Computed values

Cu1 Mg3 Y3 Zn2 in P-62m, #189 was studied in r2SCAN, where its Drude plasma frequency equals 3.60 eV, its rms Fermi velocity ⟨v_F²⟩^(1/2) equals 3.78 ×10⁵ m/s, its resistivity–mean free path product (ρλ) equals 15.1 ×10⁻¹⁶ Ω m², its ħω_p,min equals 2.85 eV, its largest intraband plasma frequency equals 4.76 eV and its ρ_0λ along the best axis equals 8.79 ×10⁻¹⁶ Ω m².

Within r2SCAN, Au1 Ge3 Pt1 in C2/m, #12 is found to have a Drude plasma frequency of 4.53 eV, an rms Fermi velocity ⟨v_F²⟩^(1/2) of 6.45 ×10⁵ m/s, a resistivity–mean free path product (ρλ) of 16.4 ×10⁻¹⁶ Ω m², a ħω_p,min of 3.47 eV, a largest intraband plasma frequency of 5.55 eV and a ρ_0λ along the best axis of 11.4 ×10⁻¹⁶ Ω m².

C2 La6 N1 in C2/m, #12 was studied in r2SCAN+rVV10, where its Drude plasma frequency equals 2.54 eV, its rms Fermi velocity ⟨v_F²⟩^(1/2) equals 3.15 ×10⁵ m/s, its resistivity–mean free path product (ρλ) equals 26.2 ×10⁻¹⁶ Ω m², its ħω_p,min equals 1.94 eV, its largest intraband plasma frequency equals 2.88 eV and its ρ_0λ along the best axis equals 20.6 ×10⁻¹⁶ Ω m².

Within r2SCAN, Ca3 Ga4 Y1 in P4/mmm, #123 is found to have a Drude plasma frequency of 5.24 eV, an rms Fermi velocity ⟨v_F²⟩^(1/2) of 7.21 ×10⁵ m/s, a resistivity–mean free path product (ρλ) of 14.1 ×10⁻¹⁶ Ω m², a ħω_p,min of 5.16 eV, a largest intraband plasma frequency of 5.28 eV and a ρ_0λ along the best axis of 14.0 ×10⁻¹⁶ Ω m².

Pd2 Y1 Zn4 in P4_2/mnm, #136 was studied in r2SCAN, where its Drude plasma frequency equals 5.23 eV, its rms Fermi velocity ⟨v_F²⟩^(1/2) equals 7.22 ×10⁵ m/s, its resistivity–mean free path product (ρλ) equals 13.6 ×10⁻¹⁶ Ω m², its ħω_p,min equals 4.68 eV, its largest intraband plasma frequency equals 6.18 eV and its ρ_0λ along the best axis equals 10.3 ×10⁻¹⁶ Ω m².

Nb1 Rh6 Ti5 in Immm, #71 was studied in r2SCAN, where its Drude plasma frequency equals 3.40 eV, its rms Fermi velocity ⟨v_F²⟩^(1/2) equals 3.71 ×10⁵ m/s, its resistivity–mean free path product (ρλ) equals 18.6 ×10⁻¹⁶ Ω m², its ħω_p,min equals 3.15 eV, its largest intraband plasma frequency equals 3.59 eV and its ρ_0λ along the best axis equals 15.4 ×10⁻¹⁶ Ω m².

Mg14NiZn in P-6m2 was studied in r2SCAN, where its Drude plasma frequency equals 5.28 eV, its rms Fermi velocity ⟨v_F²⟩^(1/2) equals 8.13 ×10⁵ m/s, its resistivity–mean free path product (ρλ) equals 15.1 ×10⁻¹⁶ Ω m², its ħω_p,min equals 5.28 eV, its largest intraband plasma frequency equals 5.29 eV and its ρ_0λ along the best axis equals 15.1 ×10⁻¹⁶ Ω m².

Within r2SCAN, As2 Pd7 Zr1 in I4/mmm, #139 is found to have a Drude plasma frequency of 3.66 eV, an rms Fermi velocity ⟨v_F²⟩^(1/2) of 4.44 ×10⁵ m/s, a resistivity–mean free path product (ρλ) of 17.3 ×10⁻¹⁶ Ω m², a ħω_p,min of 2.89 eV, a largest intraband plasma frequency of 3.98 eV and a ρ_0λ along the best axis of 14.2 ×10⁻¹⁶ Ω m².

Zr6RhZn5 in Immm was studied in r2SCAN, where its Drude plasma frequency equals 2.02 eV, its rms Fermi velocity ⟨v_F²⟩^(1/2) equals 2.18 ×10⁵ m/s, its resistivity–mean free path product (ρλ) equals 28.6 ×10⁻¹⁶ Ω m², its ħω_p,min equals 1.85 eV, its largest intraband plasma frequency equals 2.25 eV and its ρ_0λ along the best axis equals 23.8 ×10⁻¹⁶ Ω m².

Within r2SCAN, O1 Sc4 Sn1 in C2/c, #15 is found to have a Drude plasma frequency of 1.07 eV, an rms Fermi velocity ⟨v_F²⟩^(1/2) of 1.62 ×10⁵ m/s, a resistivity–mean free path product (ρλ) of 76.5 ×10⁻¹⁶ Ω m², a ħω_p,min of 0.83 eV, a largest intraband plasma frequency of 1.37 eV and a ρ_0λ along the best axis of 50.2 ×10⁻¹⁶ Ω m².

copper indium selenide in P3m1, #156 was studied in r2SCAN+rVV10, where its Drude plasma frequency equals 0.72 eV, its rms Fermi velocity ⟨v_F²⟩^(1/2) equals 2.01 ×10⁵ m/s, its resistivity–mean free path product (ρλ) equals 219 ×10⁻¹⁶ Ω m², its ħω_p,min equals 0.63 eV, its largest intraband plasma frequency equals 0.76 eV and its ρ_0λ along the best axis equals 186 ×10⁻¹⁶ Ω m².

Within r2SCAN, Si3 Th1 Ti1 in P6_3/mmc, #194 is found to have a Drude plasma frequency of 3.30 eV, an rms Fermi velocity ⟨v_F²⟩^(1/2) of 3.84 ×10⁵ m/s, a resistivity–mean free path product (ρλ) of 19.7 ×10⁻¹⁶ Ω m², a ħω_p,min of 2.85 eV, a largest intraband plasma frequency of 4.06 eV and a ρ_0λ along the best axis of 13.6 ×10⁻¹⁶ Ω m².